First-principles data

formula  symmetry  method  450 nm reflectance [%]  550 nm reflectance [%]  633 nm reflectance [%]  650 nm reflectance [%]
CaPdAl3  P2_1/m  r²SCAN  55  58  60  61
PrRu2Si2  I4/mmm  r²SCAN  37  49  48  48